DFT results

With HSE06, we obtain for Ag2(BF4)F2 (Pmc21) a sizes of the largest moments within atomic spheres (Ag) of 0.36 μB and a sizes of the largest moments within atomic spheres (F) of 0.14 μB.

Calculations on VMo (#65) with HISS yield a calculated band gap of 0.0 eV.

Calculations on Na2CrO4 (#148) (+0.5% biaxial strain parallel to (0001)) with PBEsol (remark: without LO-TO splitting) yield a highest zone-center phonon frequency of 956 cm-1.

Calculations on Gd replacing Y in melt-quenched amorphous Y2O3 (site-averaged) with HSE06 (remark: this method failed its lab check; a learned potential made the glass) yield a transition level above valence band (+1/0) of 0.75 eV and a transition level below conduction band (+1/0) of 4.45 eV.

With r2SCAN with HSE06's shift, we obtain for melt-quenched amorphous Si26.2Sr16.1O36.4N21.4 (remark: a learned potential made the glass) a calculated Tauc gap of 5.049 eV and a refractive index at 633 nm of 1.785.

With revTPSS, we obtain for CsCaHClF (#47) (remark: doubtful: the cell and its end members may not have kept one structure) an energy of mixing from CsCaHF2 and CsCaHCl2 in the P4/mmm structure of 47.02 meV/atom.

Calculations on GeHfO3 (R3m) with PBEsol yield a mean electron effective mass of 0.63 m_e.

Calculations on Mg2Ag3Zn2 (C2/m) with r2SCAN yield a wavelength (dip in reflectance) of 610 nm and a reflectance (dip in reflectance) of 65 %.